Calculated properties

compound	space group	functional	result
Ti2CuAl	P4/mmm	r2SCAN	states at the Fermi level per eV per atom of its element (Ti 3d) 0.75; states at the Fermi level per eV per atom of its element (Cu 3d) 0.14; states at the Fermi level per eV per atom of its element (Al 3p) 0.26
hollandite KIr4O8	C2/m	r2SCAN	states at the Fermi level per eV per atom of its element (Ir 5d) 0.56; states at the Fermi level per eV per atom of its element (O 2p) 0.17
NiRhTe4	P2/m	r2SCAN+rVV10	states at the Fermi level per eV per atom of its element (Ni 3d) 0.24; states at the Fermi level per eV per atom of its element (Rh 4d) 0.18; states at the Fermi level per eV per atom of its element (Te 5s) 0.012; states at the Fermi level per eV per atom of its element (Te 5p) 0.34
ScCr6P4	P-6m2	r2SCAN	states at the Fermi level per eV per atom of its element (Sc 3d) 0.40; states at the Fermi level per eV per atom of its element (Cr 3d) 0.40; states at the Fermi level per eV per atom of its element (P 3p) 0.086
Sr2CaBiO6	C2/m	r2SCAN	states at the Fermi level per eV per atom of its element (Sr 4d) 0.046; states at the Fermi level per eV per atom of its element (Ca 3d) 0.045; states at the Fermi level per eV per atom of its element (Bi 6s) 0.001; states at the Fermi level per eV per atom of its element (Bi 6p) 0.006; states at the Fermi level per eV per atom of its element (O 2p) 0.90
MnFe2	C2/m	r2SCAN	states at the Fermi level per eV per atom of its element (Mn 3d) 0.53; states at the Fermi level per eV per atom of its element (Fe 3d) 0.55
YP2O7	Pa-3	r2SCAN	states at the Fermi level per eV per atom of its element (Y 4d) 0.059; states at the Fermi level per eV per atom of its element (P 3p) 0.004; states at the Fermi level per eV per atom of its element (O 2p) 0.79
BaAu2In	Pnma	r2SCAN	states at the Fermi level per eV per atom of its element (Ba 5d) 0.35; states at the Fermi level per eV per atom of its element (Au 5d) 0.044; states at the Fermi level per eV per atom of its element (In 5s) 0.040; states at the Fermi level per eV per atom of its element (In 5p) 0.45
SrFeC	P4/nmm	r2SCAN+rVV10	states at the Fermi level per eV per atom of its element (Sr 4d) 0.17; states at the Fermi level per eV per atom of its element (Fe 3d) 0.47; states at the Fermi level per eV per atom of its element (C 2p) 0.079
PdCuGa4	I4/mcm	r2SCAN	states at the Fermi level per eV per atom of its element (Pd 4d) 0.16; states at the Fermi level per eV per atom of its element (Cu 3d) 0.13; states at the Fermi level per eV per atom of its element (Ga 4s) 0.085; states at the Fermi level per eV per atom of its element (Ga 4p) 0.35
BaSnBi	Immm	r2SCAN+rVV10	states at the Fermi level per eV per atom of its element (Ba 5d) 0.36; states at the Fermi level per eV per atom of its element (Sn 5s) 0.068; states at the Fermi level per eV per atom of its element (Sn 5p) 0.38; states at the Fermi level per eV per atom of its element (Bi 6s) 0.031; states at the Fermi level per eV per atom of its element (Bi 6p) 0.32
SrCaPd2As2	P-3m1	r2SCAN	states at the Fermi level per eV per atom of its element (Sr 4d) 0.33; states at the Fermi level per eV per atom of its element (Ca 3d) 0.31; states at the Fermi level per eV per atom of its element (Pd 4d) 0.64; states at the Fermi level per eV per atom of its element (As 4s) 0.020; states at the Fermi level per eV per atom of its element (As 4p) 0.97
Cr8Fe	I4/mmm	r2SCAN	states at the Fermi level per eV per atom of its element (Cr 3d) 0.041; states at the Fermi level per eV per atom of its element (Fe 3d) 0.60
Y3Sc4	Immm	r2SCAN	states at the Fermi level per eV per atom of its element (Y 4d) 0.87; states at the Fermi level per eV per atom of its element (Sc 3d) 0.98
Y6Mg23Sn	Fm-3m	r2SCAN	states at the Fermi level per eV per atom of its element (Y 4d) 1.26; states at the Fermi level per eV per atom of its element (Sn 5s) 0.015; states at the Fermi level per eV per atom of its element (Sn 5p) 0.14
Hf3Co2Cu	Cmmm	r2SCAN	states at the Fermi level per eV per atom of its element (Hf 5d) 0.55; states at the Fermi level per eV per atom of its element (Co 3d) 0.19; states at the Fermi level per eV per atom of its element (Cu 3d) 0.13
Sr3Fe2RuO9	P-3m1	r2SCAN+U	states at the Fermi level per eV per atom of its element (Sr 4d) 0.001; states at the Fermi level per eV per atom of its element (Fe 3d) 0.11; states at the Fermi level per eV per atom of its element (Ru 4d) 0.040; states at the Fermi level per eV per atom of its element (O 2p) 0.084
Cs3Ag2AcF9	P-3m1	r2SCAN	states at the Fermi level per eV per atom of its element (Ag 4d) 1.03; states at the Fermi level per eV per atom of its element (Ac 6d) 0.016; states at the Fermi level per eV per atom of its element (Ac 5f) 0.009; states at the Fermi level per eV per atom of its element (F 2p) 0.13
Ir4Sn3Si	Pm	r2SCAN	states at the Fermi level per eV per atom of its element (Ir 5d) 0.40; states at the Fermi level per eV per atom of its element (Sn 5s) 0.056; states at the Fermi level per eV per atom of its element (Sn 5p) 0.23; states at the Fermi level per eV per atom of its element (Si 3p) 0.22
Ti5P2	C2/c	r2SCAN	states at the Fermi level per eV per atom of its element (Ti 3d) 0.93; states at the Fermi level per eV per atom of its element (P 3p) 0.074
La2Zn5Ga3	Ibam	r2SCAN	states at the Fermi level per eV per atom of its element (La 5d) 0.60; states at the Fermi level per eV per atom of its element (La 4f) 0.072; states at the Fermi level per eV per atom of its element (Zn 3d) 0.009; states at the Fermi level per eV per atom of its element (Ga 4s) 0.021; states at the Fermi level per eV per atom of its element (Ga 4p) 0.26
YZrRh	Pnma	r2SCAN	states at the Fermi level per eV per atom of its element (Y 4d) 0.79; states at the Fermi level per eV per atom of its element (Zr 4d) 1.08; states at the Fermi level per eV per atom of its element (Rh 4d) 0.26
full-Heusler ScCo2Ga	-	r2SCAN	states at the Fermi level per eV per atom of its element (Sc 3d) 0.31; states at the Fermi level per eV per atom of its element (Co 3d) 0.47; states at the Fermi level per eV per atom of its element (Ga 4s) 0.019; states at the Fermi level per eV per atom of its element (Ga 4p) 0.26
CaCoSi2	P21/m	r2SCAN	states at the Fermi level per eV per atom of its element (Ca 3d) 0.23; states at the Fermi level per eV per atom of its element (Co 3d) 0.50; states at the Fermi level per eV per atom of its element (Si 3p) 0.20
SnTaO3	C2	r2SCAN	states at the Fermi level per eV per atom of its element (Sn 5s) 0.00; states at the Fermi level per eV per atom of its element (Sn 5p) 0.040; states at the Fermi level per eV per atom of its element (Ta 5d) 0.001; states at the Fermi level per eV per atom of its element (O 2p) 0.001
Ti3Fe4Si4	Immm	r2SCAN	states at the Fermi level per eV per atom of its element (Ti 3d) 0.79; states at the Fermi level per eV per atom of its element (Fe 3d) 0.63; states at the Fermi level per eV per atom of its element (Si 3p) 0.13
Y3Ni8In	R3m	r2SCAN	states at the Fermi level per eV per atom of its element (Y 4d) 0.41; states at the Fermi level per eV per atom of its element (Ni 3d) 0.68; states at the Fermi level per eV per atom of its element (In 5s) 0.055; states at the Fermi level per eV per atom of its element (In 5p) 0.55
ZrPt5	Cmmm	r2SCAN	states at the Fermi level per eV per atom of its element (Zr 4d) 0.26; states at the Fermi level per eV per atom of its element (Pt 5d) 0.63
ZrGaAl	Pnma	r2SCAN	states at the Fermi level per eV per atom of its element (Zr 4d) 0.36; states at the Fermi level per eV per atom of its element (Ga 4s) 0.005; states at the Fermi level per eV per atom of its element (Ga 4p) 0.060; states at the Fermi level per eV per atom of its element (Al 3p) 0.059
Mg4Rh3Cu	I4/mmm	r2SCAN	states at the Fermi level per eV per atom of its element (Rh 4d) 0.36; states at the Fermi level per eV per atom of its element (Cu 3d) 0.043
Sr6Mg2In	Fmmm	r2SCAN	states at the Fermi level per eV per atom of its element (Sr 4d) 0.86; states at the Fermi level per eV per atom of its element (In 5s) 0.028; states at the Fermi level per eV per atom of its element (In 5p) 0.77
ScIr2	P6_3/mmc	r2SCAN	states at the Fermi level per eV per atom of its element (Sc 3d) 0.32; states at the Fermi level per eV per atom of its element (Ir 5d) 0.26